crystal	symmetry	case	functional	CBM depth below vacuum [eV]
(100) Al6P5Sb surface	C2, #5	11.8-Å-thick slab	HISS	4.21